{"formula": "Mn₅Sn", "sg": "Cmmm", "xc": "DFT-r2SCAN", "energy above hull [meV/atom]": 0.0, "cohesive energy [eV/atom]": 3.28, "states at Fermi level [per eV per atom]": 0.48, "unenhanced Sommerfeld coefficient [mJ/(mol K²)]": 6.78, "density [g/cm³]": 6.75, "formation energy with spin-orbit coupling [eV/atom]": -0.044}